MACE-MPA-0 (a learned potential that was trained on PBE), at its own relaxed structure and not DFT's run on LBO (LiB3O5) (space group Pna21) finished: unit cell volume (36 atoms) = 333.7 Å³
r2SCAN run on Mg₂Ge₂PBiAs₂ (space group C2) finished: unit cell volume (16 atoms) = 415.9 Å³
r2SCAN+rVV10 run on LaNBr (space group C2/m) finished: unit cell volume (12 atoms) = 282.7 Å³
r2SCAN run on Zr2Ti6Ta (space group P3m1) finished: unit cell volume = 169.7 Å³, number of formula units Z = 1